DFT results

crystal, space group, theory, result
PtAlCrO6, P42nm, DFT (r2SCAN), absolute value of the spin moment μS at the Pt site (SOC included) 0.17 μB; absolute value of the spin moment μS at the Cr site (SOC included) 1.53 μB; total spin magnetic moment with spin-orbit coupling 1.03 μB per formula unit
MnNpCl5, C2/c, r²SCAN+U+rVV10, absolute value of the spin moment μS at the Mn site (SOC included) 4.34 μB; absolute value of the spin moment μS at the Np site (SOC included) 3.54 μB; total spin magnetic moment with spin-orbit coupling 1.12 μB per formula unit
CoNi3Ir2, Fddd, DFT (r2SCAN), absolute value of the spin moment μS at the Co site (SOC included) 1.92 μB; absolute value of the spin moment μS at the Ir site (SOC included) 0.52 μB; total spin magnetic moment with spin-orbit coupling 5.11 μB per formula unit
HgPaCl4, Imma, r²SCAN+rVV10, absolute value of the spin moment μS at the Pa site (SOC included) 0.84 μB; total spin magnetic moment with spin-orbit coupling 0.93 μB per formula unit
Gd2WO6, P212121, DFT (r2SCAN), absolute value of the spin moment μS at the Gd site (SOC included) 6.83 μB
YbPt4Hg, F-43m, DFT (r2SCAN), absolute value of the spin moment μS at the Yb site (SOC included) 0.24 μB; total spin magnetic moment with spin-orbit coupling 0.28 μB per formula unit
RbNpWO6, Imma, r²SCAN+U, absolute value of the spin moment μS at the Np site (SOC included) 1.68 μB
SrBiPuO6, P-31c, r²SCAN+U, absolute value of the spin moment μS at the Pu site (SOC included) 1.16 μB
Ti2CoIr2PdAl2, P-4m2, DFT (r2SCAN), absolute value of the spin moment μS at the Co site (SOC included) 1.60 μB
SrCuNpSe4, P21/m, DFT (r2SCAN), absolute value of the spin moment μS at the Np site (SOC included) 3.29 μB; total spin magnetic moment with spin-orbit coupling 3.10 μB per formula unit
Hf3Co2Au3, P-62m, DFT (r2SCAN), absolute value of the spin moment μS at the Co site (SOC included) 0.73 μB
CsAmS4, P4/nbm, r²SCAN+rVV10, absolute value of the spin moment μS at the Am site (SOC included) 5.74 μB; total spin magnetic moment with spin-orbit coupling 5.84 μB per formula unit
MnPdAuZn, I-4m2, DFT (r2SCAN), absolute value of the spin moment μS at the Mn site (SOC included) 4.12 μB; absolute value of the spin moment μS at the Pd site (SOC included) 0.17 μB; total spin magnetic moment with spin-orbit coupling 4.36 μB per formula unit
HfZr2FeCu2Al3, Amm2, DFT (r2SCAN), absolute value of the spin moment μS at the Zr site (SOC included) 0.16 μB; absolute value of the spin moment μS at the Fe site (SOC included) 1.69 μB
VFe2Ir5, Fmm2, DFT (r2SCAN), absolute value of the spin moment μS at the V site (SOC included) 0.50 μB; absolute value of the spin moment μS at the Fe site (SOC included) 3.05 μB
K4NpPu3O12, C2/m, r²SCAN+U, absolute value of the spin moment μS at the Np site (SOC included) 0.98 μB